Calculated properties

W$_5$RuIr$_6$ (space group No. 71) by r²SCAN => energy above the convex hull 53 meV atom⁻¹, cohesive energy per atom 7.67 eV per atom, density of states at the Fermi energy 0.50 per eV per atom, bare linear specific-heat coefficient γ$_b$ 14.0 mJ/(mol K²), mass density 20.44 g/cm3, formation energy with SOC -0.262 eV per atom
Ba$_2$Ga$_5$Al$_3$ (space group No. 72) by r²SCAN => energy above the convex hull 16 meV atom⁻¹, cohesive energy per atom 3.34 eV per atom, density of states at the Fermi energy 0.23 per eV per atom, bare linear specific-heat coefficient γ$_b$ 5.5 mJ/(mol K²), mass density 5.16 g/cm3
Cs2YPaSe4 (space group P2/m) by r2SCAN+rVV10 => energy above the convex hull 16 meV atom⁻¹, cohesive energy per atom 4.73 eV per atom, density of states at the Fermi energy 0.50 per eV per atom, bare linear specific-heat coefficient γ$_b$ 9.36 mJ/(mol K²), mass density 5.77 g/cm3, formation energy with SOC -1.781 eV per atom
YRhBi (space group No. 189) by r²SCAN => energy above the convex hull 26 meV atom⁻¹, cohesive energy per atom 4.77 eV per atom, density of states at the Fermi energy 0.51 per eV per atom, bare linear specific-heat coefficient γ$_b$ 3.60 mJ/(mol K²), mass density 9.97 g/cm3, formation energy with SOC -0.788 eV per atom
Cu$_4$Zn$_3$Ga (space group No. 123) by r²SCAN => energy above the convex hull 20 meV atom⁻¹, cohesive energy per atom 2.96 eV per atom, density of states at the Fermi energy 0.22 per eV per atom, bare linear specific-heat coefficient γ$_b$ 4.08 mJ/(mol K²), mass density 8.58 g/cm3
IrInGa (space group No. 189) by r²SCAN => energy above the convex hull 79 meV atom⁻¹, cohesive energy per atom 4.45 eV per atom, density of states at the Fermi energy 0.36 per eV per atom, bare linear specific-heat coefficient γ$_b$ 2.55 mJ/(mol K²), mass density 12.11 g/cm3, formation energy with SOC -0.310 eV per atom
Cr4ZnGaN2 (space group P-6m2) by r²SCAN => energy above the convex hull 65 meV atom⁻¹, cohesive energy per atom 3.90 eV per atom, density of states at the Fermi energy 0.42 per eV per atom, bare linear specific-heat coefficient γ$_b$ 7.84 mJ/(mol K²), mass density 6.62 g/cm3
Ni$_4$IrPd (space group No. 123) by r²SCAN => energy above the convex hull 69 meV atom⁻¹, cohesive energy per atom 4.92 eV per atom, density of states at the Fermi energy 1.39 per eV per atom, bare linear specific-heat coefficient γ$_b$ 19.68 mJ/(mol K²), mass density 12.24 g/cm3, formation energy with SOC 0.052 eV per atom
Ba$_3$Zn$_3$In$_8$ (space group No. 71) by r²SCAN => energy above the convex hull 112 meV atom⁻¹, cohesive energy per atom 2.50 eV per atom, density of states at the Fermi energy 0.29 per eV per atom, bare linear specific-heat coefficient γ$_b$ 9.7 mJ/(mol K²), mass density 6.56 g/cm3
Hf2CuSb3 (space group P-4m2) by r²SCAN => energy above the convex hull 53 meV atom⁻¹, cohesive energy per atom 4.44 eV per atom, density of states at the Fermi energy 0.49 per eV per atom, bare linear specific-heat coefficient γ$_b$ 6.96 mJ/(mol K²), mass density 10.02 g/cm3, formation energy with SOC -0.399 eV per atom
Sc$_3$RhPdGa$_3$Ge (space group No. 174) by r²SCAN => energy above the convex hull 14 meV atom⁻¹, cohesive energy per atom 4.66 eV per atom, density of states at the Fermi energy 0.44 per eV per atom, bare linear specific-heat coefficient γ$_b$ 9.36 mJ/(mol K²), mass density 6.67 g/cm3
Sr$_6$Ga$_5$N (space group No. 167) by r²SCAN => energy above the convex hull 0.0 meV atom⁻¹, cohesive energy per atom 3.07 eV per atom, density of states at the Fermi energy 0.59 per eV per atom, bare linear specific-heat coefficient γ$_b$ 16.6 mJ/(mol K²), mass density 4.45 g/cm3; vs measured: density = 4.4 g/cm³ (trigonal, X-ray density)